Q: What does r2SCAN with spin–orbit coupling give for MgK₂B₄N₄H₂₀ (I4₁/a)?
A: The valence spin splitting is 0.00 meV, the valence spin splitting coefficient α is 0.00 eV Å, the conduction spin splitting is 0.00 meV and the conduction spin splitting coefficient α is 0.00 eV Å.

Task: estimate the DFT-r2SCAN result for Sn-119 Moessbauer spectrometry of hafnium tin carbide MAX phase.
Answer: isomer shift against CaSnO3 or SnO2 (Sn) 2.00 mm/s, quadrupole splitting (Sn) 2.36 mm/s, field gradient Vzz (Sn) -28.4 ×10²¹ V/m² and field gradient's asymmetry (Sn) 0.00

Q: What does DFT-r2SCAN give for AgNa₂Sb (Cmcm)?
A: The density is 4.37 g/cm³, the energy above competing phases is -35 meV/atom and the cohesive energy is 2.34 eV/atom.

Q: What does DFT-r2SCAN give for Pt₅Pd₄Co (P4/mmm)?
A: The sizes of spin moments (with spin-orbit coupling, Co) is 2.25 μB, the sizes of spin moments (with spin-orbit coupling, Pd) is 0.14 μB and the net spin moment (with spin-orbit coupling) is 3.72 μB per formula unit.